DFT results

1. Fe8Co7Ni (P4/mmm): MACE-MPA-0 (machine-learned potential) unit cell volume 186.9 Å³, number of formula units Z 1
2. PbSrZrSnO6 (P4/mmm): MACE-MPA-0 (machine-learned potential) cell volume 287.8 Å³, number of formula units Z 2, volume per atom 14.39 Å³
3. Li-Ga compound LiGa (Fd$\bar{3}$m): DFT-PBE volume of the conventional unit cell 249.0 Å³, number of atoms in the cell 16
4. niobium selenide (Nb$_{5}$Se$_{8}$) (C2/m): r²SCAN+rVV10 cell volume V (Z = 2) 541.6 Å³
5. molybdenum palladium selenide (MoPdSe$_{4}$) (P2$_{1}$/c): DFT-HSE06 cell volume 230.4 Å³, number of atoms in the cell 12, volume per atom 19.20 Å³
6. dysprosium indium oxide (DyInO$_{3}$) (P6$_{3}$cm): DFT-r2SCAN cell volume 419.1 Å³, number of atoms in the cell 30
7. ordered NaAl$_{0.5}$Ga$_{0.5}$Se$_{2}$ (I$\bar{4}$2m): r²SCAN+D3(BJ)-ATM volume of the unit cell (16 atoms) 361.2 Å³
8. Be$_{2}$GeO$_{4}$ (Pnma): DFT-r2SCAN cell volume V (28 atoms) 253.4 Å³
9. barium zinc copper phosphide (Ba$_{2}$ZnCuP$_{2}$) (P$\bar{6}$m2): DFT-HSE06 unit-cell volume (6 atoms) 145.1 Å³
10. copper cadmium indium selenide (CuCd$_{2}$InSe$_{4}$) (Cm): r²SCAN+rVV10 cell volume (Z = 2) 419.7 Å³
11. Y2CuGe3 (P6/mmm): r²SCAN+rVV10 cell volume (12 atoms) 236.3 Å³
12. lithium copper phosphide (Li$_{2}$CuP) (P6$_{3}$/mmc): rev-vdW-DF2 volume of the unit cell (8 atoms) 107.4 Å³
13. ordered Mg$_{0.2}$Hg$_{0.4}$Zn$_{0.4}$Se (C222$_{1}$): DFT-r2SCAN cell volume 1042 Å³, number of atoms in the cell 40, volume per atom 26.05 Å³
14. SnGe5Pb2 (Pmm2): PET-OMat-S (machine-learned potential) unit-cell volume 239.9 Å³, number of formula units Z 1, volume per atom 29.99 Å³
15. Nb2Br3Cl5 (P1): vdW-DF-cx unit cell volume 246.6 Å³, number of formula units Z 1, volume per atom 24.66 Å³
16. barium strontium oxide (Ba$_{2}$SrO$_{3}$) (P$\bar{3}$m1): optB88-vdW cell volume V (6 atoms) 119.3 Å³
17. Y2AgAuTe (Amm2): r²SCAN-L conventional cell volume (10 atoms) 266.3 Å³
18. Sc5Hf6N12 (P-3m1): DFT-r2SCAN unit-cell volume (23 atoms) 269.8 Å³
19. Ti-Mn-Co compound Ti$_{4}$Mn$_{3}$Co (Pmmm): DFT-r2SCAN cell volume 109.8 Å³, number of formula units Z 1
20. tin bismuth hafnium oxide (SnBi$_{2}$HfO$_{6}$) (R3): DFT-r2SCAN conventional cell volume (hexagonal axes, 30 atoms) 450.8 Å³
21. rubidium titanium hydride (Rb$_{2}$TiH$_{5}$) (P4/mmm): DFT-PBEsol conventional cell volume 151.1 Å³, number of formula units Z 1, volume per atom 18.88 Å³
22. elpasolite K$_{2}$LiScF$_{6}$: DFT-r2SCAN volume of the unit cell 534.4 Å³, number of atoms in the cell 40
23. KF2 (R-3m): PBEsol+D3 unit cell volume (hexagonal axes) 363.5 Å³, number of formula units Z 6
24. Ca-Ag-Zn-Ga compound CaAg$_{2}$ZnGa (Imm2): DFT-r2SCAN cell volume V (10 atoms) 203.9 Å³
25. SrIn2H2 (P-3m1): HSEsol unit-cell volume (Z = 1) 94.40 Å³
26. niobium indium aluminum carbide (Nb$_{4}$InAlC$_{2}$) (P$\bar{6}$m2): SOGGA volume of the conventional unit cell 118.3 Å³, number of formula units Z 1
27. Rh2In3 (P-3m1): PET-OMat-S (machine-learned potential) cell volume V (Z = 1) 98.59 Å³, volume per atom 19.72 Å³
28. AlGa3N4 (Cm): SevenNet-0 (machine-learned potential) unit cell volume 183.1 Å³, number of atoms in the cell 16
29. Ag2CuSn2 (C2/m): DFT-r2SCAN unit cell volume 199.9 Å³, number of atoms in the cell 10
30. ordered Ba$_{0.125}$Ca$_{0.875}$Pb$_{2}$ (Pm): PET-MAD-S 1.6 (machine-learned potential) cell volume V (24 atoms) 760.0 Å³
31. MoSTe (R3m): PBE+D3(BJ) volume of the unit cell (hexagonal axes, Z = 3) 183.2 Å³
32. Hf-Pt compound Hf$_{2}$Pt (I4/mmm): DFT-r2SCAN unit-cell volume (6 atoms) 115.4 Å³, volume per atom 19.23 Å³